First-principles data

pyrite-type PtP2 (space group Pa-3), at 600 K / r2SCAN / median phonon MFP for thermal transport: 110 nm / median speed of heat-carrying phonons: 3.2 km s⁻¹ / thermal-conductivity-weighted median phonon lifetime: 34 ps
O3-ScNaO$_2$, at 600 K / r2SCAN / median phonon MFP for thermal transport: 6.1 nm / median speed of heat-carrying phonons: 4.3 km s⁻¹ / thermal-conductivity-weighted median phonon lifetime: 1.4 ps
magnesium orthoborate (space group Pnnm), at 300 K / r2SCAN / median phonon MFP for thermal transport: 27 nm / median speed of heat-carrying phonons: 4.8 km s⁻¹ / thermal-conductivity-weighted median phonon lifetime: 5.0 ps
Sn$_4$CaSr$_3$O$_{12}$ (space group Pm), at 300 K / r2SCAN / median phonon MFP for thermal transport: 41 nm / median speed of heat-carrying phonons: 3.4 km s⁻¹ / thermal-conductivity-weighted median phonon lifetime: 11 ps
MnCr2SnO6 (space group R3), at 600 K / r²SCAN+U / median phonon MFP for thermal transport: 47 nm / median speed of heat-carrying phonons: 3.7 km s⁻¹ / thermal-conductivity-weighted median phonon lifetime: 10 ps
PtY$_2$BaO$_5$ (space group P4/mbm), at 300 K / r2SCAN / median phonon MFP for thermal transport: 8.6 nm / median speed of heat-carrying phonons: 2.5 km s⁻¹ / thermal-conductivity-weighted median phonon lifetime: 4.0 ps
CuY$_2$KS$_4$ (space group Cmcm), at 300 K / r2SCAN / median phonon MFP for thermal transport: 35 nm / median speed of heat-carrying phonons: 2.5 km s⁻¹ / thermal-conductivity-weighted median phonon lifetime: 13 ps
FeAsP (space group Pmn2$_1$), at 600 K / r2SCAN / median phonon MFP for thermal transport: 24 nm / median speed of heat-carrying phonons: 3.4 km s⁻¹ / thermal-conductivity-weighted median phonon lifetime: 7.2 ps
CsMn4Cl9 (space group I41/a), at 300 K / r²SCAN+U+rVV10 / median phonon MFP for thermal transport: 20 nm / median speed of heat-carrying phonons: 1.9 km s⁻¹ / thermal-conductivity-weighted median phonon lifetime: 9.2 ps
VCrAsO$_6$ (space group P4$_2$nm), at 600 K / r²SCAN+U / median phonon MFP for thermal transport: 34 nm / median speed of heat-carrying phonons: 4.8 km s⁻¹ / thermal-conductivity-weighted median phonon lifetime: 5.6 ps
FeAl2Se3S (space group P1), at 300 K / r2SCAN / median phonon MFP for thermal transport: 110 nm / median speed of heat-carrying phonons: 2.5 km s⁻¹ / thermal-conductivity-weighted median phonon lifetime: 38 ps
CdZn3Se4 (space group P-4m2), at 300 K / r²SCAN+rVV10 / median phonon MFP for thermal transport: 95 nm / median speed of heat-carrying phonons: 2.0 km s⁻¹ / thermal-conductivity-weighted median phonon lifetime: 49 ps
GeSe (space group R-3m), at 600 K / r²SCAN+rVV10 / median phonon MFP for thermal transport: 16 nm / median speed of heat-carrying phonons: 2.0 km s⁻¹ / thermal-conductivity-weighted median phonon lifetime: 7.8 ps
SrBa$_4$Te$_5$ (space group R$\bar{3}$m), at 300 K / r²SCAN+rVV10 / median phonon MFP for thermal transport: 30 nm / median speed of heat-carrying phonons: 1.6 km s⁻¹ / thermal-conductivity-weighted median phonon lifetime: 15 ps
CmCl$_3$ (space group P6$_3$/m), at 300 K / r2SCAN / median phonon MFP for thermal transport: 20 nm / median speed of heat-carrying phonons: 1.8 km s⁻¹ / thermal-conductivity-weighted median phonon lifetime: 8.8 ps
Sr2Pt3O9 (space group I23), at 300 K / r2SCAN / median phonon MFP for thermal transport: 54 nm / median speed of heat-carrying phonons: 2.3 km s⁻¹ / thermal-conductivity-weighted median phonon lifetime: 21 ps
NiSrC$_2$ (space group Amm2), at 600 K / r2SCAN / median phonon MFP for thermal transport: 20 nm / median speed of heat-carrying phonons: 3.2 km s⁻¹ / thermal-conductivity-weighted median phonon lifetime: 6.4 ps
TiMnSm$_2$O$_6$ (space group P2$_1$/c), at 300 K / r²SCAN+U / median phonon MFP for thermal transport: 46 nm / median speed of heat-carrying phonons: 3.0 km s⁻¹ / thermal-conductivity-weighted median phonon lifetime: 13 ps
MgSiS$_3$ (space group P2$_1$/m), at 300 K / r²SCAN+rVV10 / median phonon MFP for thermal transport: 35 nm / median speed of heat-carrying phonons: 3.2 km s⁻¹ / thermal-conductivity-weighted median phonon lifetime: 8.8 ps
SnSrGeO$_5$ (space group C2/c), at 600 K / r2SCAN / median phonon MFP for thermal transport: 6.2 nm / median speed of heat-carrying phonons: 2.8 km s⁻¹ / thermal-conductivity-weighted median phonon lifetime: 2.0 ps
HP2-silicon disulfide (space group P2$_1$/c), at 300 K / r2SCAN / median phonon MFP for thermal transport: 37 nm / median speed of heat-carrying phonons: 2.2 km s⁻¹ / thermal-conductivity-weighted median phonon lifetime: 15 ps
CrGeSbO6 (space group P42nm), at 600 K / r²SCAN+U / median phonon MFP for thermal transport: 46 nm / median speed of heat-carrying phonons: 4.2 km s⁻¹ / thermal-conductivity-weighted median phonon lifetime: 8.8 ps
LaMnO4 (space group I41/amd), at 300 K / r²SCAN+U / median phonon MFP for thermal transport: 38 nm / median speed of heat-carrying phonons: 3.3 km s⁻¹ / thermal-conductivity-weighted median phonon lifetime: 12 ps
PtFeSr$_2$O$_6$ (space group P2$_1$/c), at 600 K / r²SCAN+U / median phonon MFP for thermal transport: 6.3 nm / median speed of heat-carrying phonons: 2.7 km s⁻¹ / thermal-conductivity-weighted median phonon lifetime: 2.1 ps
GaCaF$_5$ (space group C2/c), at 300 K / r2SCAN / median phonon MFP for thermal transport: 3.0 nm / median speed of heat-carrying phonons: 2.8 km s⁻¹ / thermal-conductivity-weighted median phonon lifetime: 1.2 ps
KYW2O8 (space group C2/c), at 300 K / r2SCAN / median phonon MFP for thermal transport: 14 nm / median speed of heat-carrying phonons: 2.4 km s⁻¹ / thermal-conductivity-weighted median phonon lifetime: 6.1 ps
AlZnON (space group Pca2$_1$), at 600 K / r2SCAN / median phonon MFP for thermal transport: 110 nm / median speed of heat-carrying phonons: 3.8 km s⁻¹ / thermal-conductivity-weighted median phonon lifetime: 22 ps
Mg2SiO4 (space group P-3m1), at 300 K / r2SCAN / median phonon MFP for thermal transport: 18 nm / median speed of heat-carrying phonons: 4.6 km s⁻¹ / thermal-conductivity-weighted median phonon lifetime: 3.8 ps
Pt$_3$Rb$_2$S$_4$ (space group Fmmm), at 600 K / r²SCAN+rVV10 / median phonon MFP for thermal transport: 5.2 nm / median speed of heat-carrying phonons: 1.5 km s⁻¹ / thermal-conductivity-weighted median phonon lifetime: 3.5 ps
β-zinc molybdate, at 300 K / r2SCAN / median phonon MFP for thermal transport: 6.5 nm / median speed of heat-carrying phonons: 2.8 km s⁻¹ / thermal-conductivity-weighted median phonon lifetime: 2.3 ps
FeZnCu$_4$Ge$_2$S$_8$ (space group Amm2), at 300 K / r2SCAN / median phonon MFP for thermal transport: 170 nm / median speed of heat-carrying phonons: 2.7 km s⁻¹ / thermal-conductivity-weighted median phonon lifetime: 60 ps
GeSb$_4$S$_7$ (space group P2$_1$/m), at 300 K / r²SCAN+rVV10 / median phonon MFP for thermal transport: 14 nm / median speed of heat-carrying phonons: 1.7 km s⁻¹ / thermal-conductivity-weighted median phonon lifetime: 8.3 ps